{"formula": "tetragonal Ca2NiPt4Sn3 intermetallic", "sg": "P-4m2", "xc": "r²SCAN", "L*": 80, "redness (a*)": -1, "color parameter b*": 10, "C*ab": 10}